Calculated properties

At the r2SCAN+rVV10 level, I$\bar{4}$2d CdSnP$_{2}$(101) deposited on I$\bar{4}$2d AgInS$_{2}$(101), lattice match 2 shows a work of separation of 0.91 J m⁻², a minimum atom–atom separation across the interface of 2.11 Å and a dipole at the interface of -0.88 eV.

According to r2SCAN+rVV10, Pnma YF$_{3}$(010) deposited on I$\bar{4}$2d CuInS$_{2}$(110) has a work of separation of 0.415 J m⁻², a closest atomic contact across the interface of 2.12 Å and an interfacial dipole energy of -0.400 eV.

According to r2SCAN+rVV10, P63/mmc C(0001) on Pnma Cs2S(001) (remark: this method failed a lab check: work of separation) has a work of separation of 0.279 J m⁻².

At the r2SCAN+rVV10 level, I-4 Ni3P(100) on P4/nmm SrTiN2(001) (remark: this method failed a lab check: work of separation) shows a work of separation of 1.91 J m⁻².

At the r2SCAN+rVV10 level, Fd$\bar{3}$m Ti$_{2}$C(111) deposited on Immm LiC(112) (remark: this method failed a lab check: work of separation) shows a work of separation of 2.76 J m⁻².

According to r2SCAN+rVV10, Cmcm BaPd(010) deposited on P$\bar{6}$m2 GaSe(0001) (remark: this method failed a lab check: work of separation) has a work of separation of 0.53 J m⁻².

At the r2SCAN+rVV10 level, R-3 MgTiO3(01-12) on Fm-3m CaF2(110) shows a work of separation of 1.06 J m⁻², a closest atomic contact across the interface of 1.96 Å and an interfacial dipole energy of 1.15 eV.

At the r2SCAN+rVV10 level, P6/mmm NbB$_{2}$(10$\bar{1}$1) deposited on P4mm BaTiO$_{3}$(100) (remark: this method failed a lab check: work of separation) shows a work of separation of 1.57 J m⁻².

According to r2SCAN+rVV10, HfGeTe$_{4}$ in bilayer form (remark: this method failed a lab check: work of separation) has a work of separation of 0.356 J m⁻².

At the r2SCAN+rVV10 level, P63/mmc Ru(0001) on Pbcm PbO(100) (remark: this method failed a lab check: work of separation) shows a work of separation of 1.26 J m⁻².

According to r2SCAN+rVV10, a film of Li(110) on MgO(001) (remark: this method failed a lab check: a work of adhesion's change between two substrates) has a work of separation of 0.93 J m⁻², a work of adhesion W$_{ad}$ (at most 2γ_metal) of 0.93 J m⁻² and an equilibrium contact angle of 46 °.

According to r2SCAN+rVV10, Pna21 ZnGeN2(010) on Pnma Ba3GeO(010) has a work of separation of 1.69 J m⁻² and a closest atomic contact across the interface of 1.80 Å.

According to r2SCAN+rVV10, a film of Ni(001) on SnO$_{2}$(101) (remark: this method failed a lab check: a work of adhesion's change between two substrates) has a work of separation of 2.49 J m⁻², a work of adhesion W$_{ad}$ (at most 2γ_metal) of 2.49 J m⁻² and an equilibrium contact angle of 98.3 °.

At the r2SCAN+rVV10 level, R$\bar{3}$ TiNb$_{3}$O$_{6}$(10$\bar{1}$1) deposited on Pm$\bar{3}$m LaAlO$_{3}$(110) shows a work of separation of 1.99 J m⁻², a closest atomic contact across the interface of 1.81 Å and an interfacial dipole energy of 0.08 eV.

According to r2SCAN+rVV10, P2$_{1}$/m Ta$_{2}$Se$_{3}$(10$\bar{1}$) deposited on P6$_{3}$/mmc Nb$_{4}$AlC$_{3}$(0001) has a work of separation of 2.03 J m⁻², a closest atomic contact across the interface of 2.58 Å and a contact potential difference of 0.00783 eV.

According to r2SCAN+rVV10, Im$\bar{3}$m Na(110) deposited on I4/mmm La$_{2}$BiO$_{2}$(103), lattice match 2 has a work of separation of 0.796 J m⁻², a closest atomic contact across the interface of 2.27 Å and a contact potential difference of -0.713 eV.